Simulation summary

Compound	Symmetry	Functional	Result
WIr3Si4	Pm	r2SCAN	unit cell volume 112.0 Å³; number of atoms in the cell 8
LaYIn4	P6/mmm	r2SCAN	unit cell volume (Z = 1) 160.4 Å³
VCuAl	P4/nmm	r2SCAN	unit cell volume 79.32 Å³; number of atoms in the cell 6
TiSnSi2O8	Pmmm	SevenNet-0 (machine-learned potential)	unit cell volume (Z = 2) 236.1 Å³